First-principles data

We ran r2SCAN with HSE06 band edges on Br on S's site in LaS2 (Pnma) (site 4c at 0.39 0.25 0.14) and found that its E(+/0) - E_VBM is 1.29 eV and its donor ionization energy (+/0) is 0.02 eV.

When orthorhombic SrLa2H8 (Immm, #71) is calculated with r2SCAN shifted to the HSE06 gap, the RI (long-wavelength limit) is 2.38, the high-frequency relative permittivity is 5.67, the real part of the complex refractive index at 589 nm is 2.59, the long-wavelength birefringence is 0.091, the birefringence at 589 nm is 0.138 and the threshold energy for direct absorption of 1 per micrometer is 2.93 eV.

We ran r2SCAN+rVV10 on Pt(111) on top of MoN(0001) (remark: this method failed its lab check) and found that its work of separation is 2.98 J/m², its adhesion work (no more than twice the surface energy of the metal) is 2.98 J/m² and its wetting angle θ is 65 degrees.

We ran r2SCAN+U on monoclinic Mn6OF11 (Cm, #8) and found that its energy above the convex hull is 28 meV per atom and its D_calc is 4.02 g/cm3.

When tetragonal CaLaMo2O8 (I-4, #82) is calculated with r2SCAN+U, the energy above the convex hull is 30 meV per atom and the D_calc is 5.06 g/cm3.

When tetragonal Cu5ZnGa2 (I4/mmm, #139) is calculated with r2SCAN (remark: metallic, and in good metals electrons carry most of the heat), the K/μ is 4.04, the longitudinal sound velocity v_L is 4.61 km s⁻¹, the shear-wave speed c_s is 1.99 km s⁻¹, the average sound velocity is 2.25 km s⁻¹, the Debye temperature θ_D is 289 K and the minimum phonon thermal conductivity is 0.89 W m⁻¹ K⁻¹.

When hexagonal dihafnium silicide (Hf2Si) (P63/mmc, #194) is calculated with r2SCAN, the magnetic moment is 0.00 μB/atom.

We ran HSE06 on the (01-15) face of rhombohedral K2SrCr2O8 (R-3m, #166) (terminated by O over 2 O, from the bulk band edges) and found that its surface EA is 3.64 eV.

We ran r2SCAN on tetragonal BaPdZnSn2 (P4/nmm, #129) and found that its ε_2^inter(0.5 eV) is 54, its ε_2^inter(0.75 eV) is 37, its ε_2^inter(1 eV) is 29, its ε_2^inter(1.25 eV) is 19, its ε_2^inter(1.5 eV) is 15 and its ε_2^inter(2 eV) is 10.

When trigonal Ce2N2Se (P-3m1, #164) is calculated with r2SCAN, the atomic volume is 18.7 Å^3/atom.

We ran r2SCAN + spin-orbit coupling on InWO4Cl (C2/m) and found that its valence-band spin-splitting energy is 0.00 meV, its valence-band spin-splitting strength α_v is 0.00 eV Å, its magnitude of the conduction-band spin splitting is 0.00 meV and its SOC-induced spin-splitting parameter α (conduction band) is 0.00 eV Å.

We ran r2SCAN on hexagonal Y3NiRh2In3 (P-62m, #189) and found that its colour parameter L* is 78, its a* (CIELAB colour) is -6, its b* value is 2 and its CIELAB chroma is 6.

When monoclinic SrInClBr2 (P21/m, #11) (+1.2% biaxial strain in the (001) plane) is calculated with r2SCAN, the atomic volume is 34.9 Å^3/atom.

When the (010) face of orthorhombic strontium thiogallate (SrGa2S4) (Cccm, #66) (terminated by half a plane of Sr over S) is calculated with r2SCAN, the isotropic part of the surface stress tensor (positive for tension) is -0.3 N/m.

We ran M06-HF on tetragonal Pb2Mg2SSe3 (P4mm, #99) (at 6 GPa) and found that its calculated band gap is 5.78 eV.

We ran r2SCAN on the (111) face of tetragonal Sc3Ru4Sn (P4/mmm, #123) and found that its work function φ is 3.72 eV.